DFT results

NbV2C2 in R-3m by BEEF-vdW -> conventional cell volume (hexagonal axes, Z = 3) 168.4 Å³, volume per atom 11.22 Å³
Ti4PAsBiSb in P2/m by vdW-DF3-opt1 -> unit cell volume 150.1 Å³, number of atoms in the cell 8, volume per atom 18.76 Å³
NbS2 in C2/m by r2SCAN+D3(BJ) -> unit cell volume (Z = 2) 115.7 Å³
L10 PdPt by DFT-PBEsol -> cell volume (2 atoms) 29.45 Å³
tetragonal C24H20AlCl4P in I-4, No. 82 by r2SCAN+rVV10 -> volume of the conventional unit cell 1131 Å³, number of atoms in the cell 100
orthorhombic LaZr2CoIr in Cmcm, No. 63 by r2SCAN+rVV10 -> unit cell volume (20 atoms) 424.3 Å³
tetragonal BaMn2Sb2 in I4/mmm, No. 139 by r2SCAN+rVV10 -> unit-cell volume (10 atoms) 275.8 Å³, volume per atom 27.58 Å³
monoclinic Ge4SeS3 in Cm, No. 8 by r2SCAN+rVV10 -> volume of the conventional unit cell 388.6 Å³, number of formula units Z 2
monoclinic Sc2Cr2C3 in C2/m, No. 12 by DFT-r2SCAN -> conventional cell volume 165.9 Å³, number of atoms in the cell 14
orthorhombic Ga4AlP2N2Sb in Imm2, No. 44 by PET-MAD-S 1.6 (machine-learned potential) -> conventional cell volume (20 atoms) 345.6 Å³, volume per atom 17.28 Å³
tetragonal FeCo3PdNi3 in P-4m2, No. 115 by EAM (force field) -> unit cell volume (8 atoms) 93.24 Å³
α-PbO2-type germanium(IV) oxide in Pbcn, No. 60 by PET-MAD-S 1.6 (machine-learned potential) -> unit cell volume 109.6 Å³, number of formula units Z 4
monoclinic Al3P2As in Cm, No. 8 by GFN1-xTB (tight binding) -> unit-cell volume 514.5 Å³, number of formula units Z 4
orthorhombic Fe2Co2PtNi in Amm2, No. 38 by MACE-MPA-0 (machine-learned potential) -> unit cell volume (24 atoms) 293.4 Å³, volume per atom 12.23 Å³
KHF2 in R-3m by SevenNet-0 (machine-learned potential) -> volume of the conventional unit cell (hexagonal axes, 12 atoms) 214.4 Å³, volume per atom 17.87 Å³
quartz-type boron orthophosphate by SevenNet-0 (machine-learned potential) -> volume of the unit cell 179.3 Å³, number of atoms in the cell 18
CaCu5-type lanthanum pentanickel in P6/mmm, No. 191 by DFT-r2SCAN -> conventional cell volume (6 atoms) 83.88 Å³
orthorhombic KCuMnS2 in Cccm, No. 66 by DFT-PBE -> unit cell volume (Z = 4) 406.8 Å³
LaBi in Fm-3m by r2SCAN+rVV10 -> unit-cell volume (8 atoms) 290.9 Å³
orthorhombic Pt2Ni3CoAl6 in Amm2, No. 38 by DFT-PBEsol -> volume of the conventional unit cell 302.0 Å³, number of formula units Z 2
Y2ScS2 in I4/mmm by DFT-r2SCAN -> cell volume 226.5 Å³, number of formula units Z 2
orthorhombic TiSnTe3 in Pnma, No. 62 by r2SCAN+rVV10 -> unit cell volume 606.2 Å³, number of formula units Z 4
orthorhombic monostrontium ruthenate in Imma, No. 74 by SevenNet-l3i5 (machine-learned potential) -> volume of the conventional unit cell 251.9 Å³, number of atoms in the cell 20, volume per atom 12.59 Å³
ZrCdMg2 in P4/mmm by HSE12+SOC -> volume of the conventional unit cell 85.32 Å³, number of atoms in the cell 4, volume per atom 21.33 Å³
Pd2CuSn in P4/mmm by DFT (LDA) -> unit cell volume 58.79 Å³, number of formula units Z 1, volume per atom 14.70 Å³
δ-TiCu by DFT-PBE -> conventional cell volume 28.71 Å³, number of atoms in the cell 2, volume per atom 14.35 Å³
TiRhPdCu in Pmmm by SCAN+rVV10 -> unit cell volume 53.82 Å³, number of atoms in the cell 4
monoclinic Gd3Rb2TlS6 in C2/m, No. 12 by PET-OMat-S (machine-learned potential) -> conventional cell volume 669.9 Å³, number of atoms in the cell 24
tetragonal dilithium peroxide in P42/mnm, No. 136 by DFT-PBEsol -> volume of the unit cell (8 atoms) 77.22 Å³
NaBi2 in Fd-3m by WC -> unit cell volume 807.9 Å³, number of atoms in the cell 24, volume per atom 33.66 Å³
cubic thorium dodecaboride in Fm-3m, No. 225 by DFT-PBEsol -> unit cell volume (Z = 4) 432.1 Å³
rock-salt silver monobromide in Fm-3m, No. 225 by revPBE -> volume of the conventional unit cell 214.4 Å³, number of atoms in the cell 8